At the r2SCAN level, orthorhombic Ba3BrCl5 in Amm2, No. 38 shows a unit cell volume (18 atoms) of 550.1 Å³. According to PET-MAD-S 1.6 (machine-learned potential), cubic Sn2LaNaO6 in Fm-3m, No. 225 has a unit cell volume (40 atoms) of 522.9 Å³ and a volume per atom of 13.07 Å³. At the r2SCAN level, orthorhombic RhLuO3 in Pnma, No. 62 shows a unit cell volume of 221.2 Å³, a number of atoms in the cell of 20 and a volume per atom of 11.06 Å³. According to r2SCAN, tetragonal Pt2WTa5 in P-4m2, No. 115 has a unit cell volume (8 atoms) of 136.1 Å³ and a volume per atom of 17.01 Å³. At the r2SCAN level, triclinic Sr4Nb3O14P in P1, No. 1 shows a unit cell volume (Z = 1) of 300.5 Å³. According to PET-OMat-S (machine-learned potential), orthorhombic RuWV3Ta in Imm2, No. 44 has a unit cell volume of 353.3 Å³ and a number of atoms in the cell of 24. At the MACE-MPA-0 (machine-learned potential) level, LiBiO3 in R-3c shows a unit cell volume (hexagonal axes, 30 atoms) of 374.7 Å³ and a volume per atom of 12.49 Å³. At the r2SCAN+rVV10 level, hexagonal InPdPr in P-62m, No. 189 shows a unit cell volume of 209.1 Å³ and a number of formula units Z of 3. According to optB88-vdW, GaInO3 II has a unit cell volume (Z = 2) of 118.6 Å³ and a volume per atom of 11.86 Å³. According to r2SCAN+SOC, Zr4Au in I4/mmm has a unit cell volume of 218.3 Å³ and a number of atoms in the cell of 10. At the LDA level, cristobalite-type BPO4 shows a unit cell volume (12 atoms) of 123.4 Å³. At the PBEsol level, La3Ni2Ge2 in Immm shows a unit cell volume (Z = 2) of 318.6 Å³ and a volume per atom of 22.76 Å³. According to r2SCAN, orthorhombic InMg3Ni2Rh2 in Fmmm, No. 69 has a unit cell volume (32 atoms) of 467.5 Å³. According to r2SCAN, wurtzite InN in P63mc has a unit cell volume (Z = 2) of 62.58 Å³. At the EAM (force field) level, tetragonal Ta2Zr in I4/mmm, No. 139 shows a unit cell volume of 116.3 Å³ and a number of formula units Z of 2. According to r2SCAN+rVV10, monoclinic ScSb2S4Br in C2/m, No. 12 has a unit cell volume of 792.3 Å³, a number of formula units Z of 4 and a volume per atom of 24.76 Å³. According to PET-OMat-S (machine-learned potential), monoclinic Ni2PtPdGe2Si2 in Pm, No. 6 has a unit cell volume (Z = 1) of 116.0 Å³. At the HSE06 level, orthorhombic Ti2WHfC4 in Pmmm, No. 47 shows a unit cell volume of 84.83 Å³ and a number of atoms in the cell of 8. According to r2SCAN+rVV10, Hg4ZnS5 in R3m has a unit cell volume (hexagonal axes) of 732.6 Å³, a number of formula units Z of 3 and a volume per atom of 24.42 Å³. At the PBE+D4 level, chalcopyrite InAgSe2 in I-42d, No. 122 shows a unit cell volume (Z = 4) of 447.3 Å³. According to PET-OMat-S (machine-learned potential), Cu3SbTeS3 in Cm has a unit cell volume of 348.0 Å³ and a number of formula units Z of 2. According to PET-OMat-S (machine-learned potential), orthorhombic Al2SrS2Se2 in Cccm, No. 66 has a unit cell volume (Z = 4) of 727.6 Å³. According to r2SCAN+U, LaCrO3 in Pnma has a unit cell volume (Z = 4) of 235.8 Å³. At the r2SCAN level, monoclinic SnAg2BaF8 in P2/m, No. 10 shows a unit cell volume of 192.4 Å³, a number of atoms in the cell of 12 and a volume per atom of 16.03 Å³.